DFT results

At the HSE06 level, Cu₂TiF₈ (space group C2/m, No. 12) shows a max. abs. magnetic moment per Cu atom (within atomic spheres) of 0.81 Bohr magnetons and a max. abs. magnetic moment per F atom (within atomic spheres) of 0.12 Bohr magnetons. At the HSE06 level, Cr₂V₄O₁₃ (space group P2₁/c, No. 14) shows a max. abs. magnetic moment per Cr atom (within atomic spheres) of 2.39 Bohr magnetons. According to HSE06, CsRuP₂O₇ (space group C2, No. 5) has a max. abs. magnetic moment per Ru atom (within atomic spheres) of 0.65 Bohr magnetons. According to HSE06, CrNbF₆ (space group P1̄, No. 2) has a max. abs. magnetic moment per Cr atom (within atomic spheres) of 3.15 Bohr magnetons and a max. abs. magnetic moment per Nb atom (within atomic spheres) of 0.48 Bohr magnetons. At the HSE06 level, FeCrTeO₆ (space group P4₂nm, No. 102) shows a max. abs. magnetic moment per Fe atom (within atomic spheres) of 4.06 Bohr magnetons and a max. abs. magnetic moment per Cr atom (within atomic spheres) of 2.44 Bohr magnetons. According to HSE06, AgMgCo₂F₈ (space group Amm2, No. 38) has a max. abs. magnetic moment per Co atom (within atomic spheres) of 2.64 Bohr magnetons and a max. abs. magnetic moment per Ag atom (within atomic spheres) of 0.61 Bohr magnetons. According to HSE06, Mn₃ClF₅ (space group Cmmm, No. 65) has a max. abs. magnetic moment per Mn atom (within atomic spheres) of 4.31 Bohr magnetons. Experimentally, RbMnBr3 (P63/mmc) has an ordered moment of 3.6 μB (CsNiCl3 type, for Mn, extrapolated to 0 K, neutron diffraction). At the HSE06 level, RbMnBr₃ (space group P6₃/mmc, No. 194) shows a max. abs. magnetic moment per Mn atom (within atomic spheres) of 4.53 Bohr magnetons. At the HSE06 level, Na₃CeBr₆ (space group R3, No. 146) shows a max. abs. magnetic moment per Ce atom (within atomic spheres) of 0.99 Bohr magnetons. According to HSE06, TlGeIrO6 (space group P-31c) has a max. abs. magnetic moment per Ir atom (within atomic spheres) of 0.83 Bohr magnetons and a max. abs. magnetic moment per O atom (within atomic spheres) of 0.13 Bohr magnetons. At the HSE06 level, CuAu₂F₆ (space group C2/c, No. 15) shows a max. abs. magnetic moment per Cu atom (within atomic spheres) of 0.83 Bohr magnetons. At the HSE06 level, K₂MnW₃O₁₂ (space group R3̄m, No. 166) shows a max. abs. magnetic moment per Mn atom (within atomic spheres) of 2.54 Bohr magnetons. According to HSE06, NaZr₂F₈ (space group C2/m, No. 12) has a max. abs. magnetic moment per Zr atom (within atomic spheres) of 0.24 Bohr magnetons. Experiment gives Mn4Nb2O9 (ordered corundum, P-3c1) an ordered moment of 5 μB (for Mn). At the HSE06 level, Mn₄Nb₂O₉ (space group Cc, No. 9) shows a max. abs. magnetic moment per Mn atom (within atomic spheres) of 4.19 Bohr magnetons. At the HSE06 level, Ca₂PtInO₆ (space group P2₁/c, No. 14) shows a max. abs. magnetic moment per Pt atom (within atomic spheres) of 0.39 Bohr magnetons. According to HSE06, CrSbO2F6 (space group P-1) has a max. abs. magnetic moment per Cr atom (within atomic spheres) of 0.82 Bohr magnetons. At the HSE06 level, NiPdCl₆ (space group P3̄1c, No. 163) shows a max. abs. magnetic moment per Ni atom (within atomic spheres) of 1.68 Bohr magnetons. At the HSE06 level, Cr(BF₄)Cl (space group C2/m, No. 12) shows a max. abs. magnetic moment per Cr atom (within atomic spheres) of 3.17 Bohr magnetons. According to HSE06, CeThNi₂Ge₂ (space group P3̄m1, No. 164) has a max. abs. magnetic moment per Ce atom (within atomic spheres) of 0.97 Bohr magnetons. According to HSE06, LiPm₂IrO₆ (space group P2₁/c, No. 14) (remark: 4f moments left out) has a max. abs. magnetic moment per Ir atom (within atomic spheres) of 0.89 Bohr magnetons and a max. abs. magnetic moment per O atom (within atomic spheres) of 0.18 Bohr magnetons. According to HSE06, Na₅CrCl₈ (space group Cmmm, No. 65) has a max. abs. magnetic moment per Cr atom (within atomic spheres) of 2.79 Bohr magnetons. At the HSE06 level, GdFe3(BO3)4 (space group R32) shows a max. abs. magnetic moment per Gd atom (within atomic spheres) of 6.91 Bohr magnetons and a max. abs. magnetic moment per Fe atom (within atomic spheres) of 4.08 Bohr magnetons. According to HSE06, NiTi(PO₄)₂ (space group R3, No. 146) has a max. abs. magnetic moment per Ni atom (within atomic spheres) of 1.77 Bohr magnetons. At the HSE06 level, Pb₂MnO₂Cl₂ (space group C2/m, No. 12) shows a max. abs. magnetic moment per Mn atom (within atomic spheres) of 4.06 Bohr magnetons. At the HSE06 level, Gd7Ti8O26 (space group P1) shows a max. abs. magnetic moment per Gd atom (within atomic spheres) of 6.85 Bohr magnetons and a max. abs. magnetic moment per Ti atom (within atomic spheres) of 0.60 Bohr magnetons. According to HSE06, SrVTeO₆ (space group P3̄1c, No. 163) has a max. abs. magnetic moment per V atom (within atomic spheres) of 0.80 Bohr magnetons. According to HSE06, Ni2UO2(PO4)2 (space group C2/m) has a max. abs. magnetic moment per Ni atom (within atomic spheres) of 1.74 Bohr magnetons. At the HSE06 level, Mn₂Sc₂O₇ (space group Fd3̄m, No. 227) shows a max. abs. magnetic moment per Mn atom (within atomic spheres) of 2.66 Bohr magnetons. At the HSE06 level, Li₂CeCoO₄ (space group I4̄2m, No. 121) shows a max. abs. magnetic moment per Co atom (within atomic spheres) of 2.50 Bohr magnetons. At the HSE06 level, Ca2CuF8 (space group C2/m) shows a max. abs. magnetic moment per Cu atom (within atomic spheres) of 0.61 Bohr magnetons and a max. abs. magnetic moment per F atom (within atomic spheres) of 0.12 Bohr magnetons. According to HSE06, K₃SrMn₂Cl₉ (space group P3̄m1, No. 164) has a max. abs. magnetic moment per Mn atom (within atomic spheres) of 4.44 Bohr magnetons. At the HSE06 level, BiMgFeO₅ (space group P2₁/c, No. 14) shows a max. abs. magnetic moment per Fe atom (within atomic spheres) of 3.89 Bohr magnetons and a max. abs. magnetic moment per O atom (within atomic spheres) of 0.16 Bohr magnetons.